DFT results

Crystal, Space group, Method, Unit cell volume [Å³], Number of formula units Z
Au2Al3, #164, PBEsol, 88.38, 1
Ca2CdNSb, #123, r2SCAN, 107.6, 1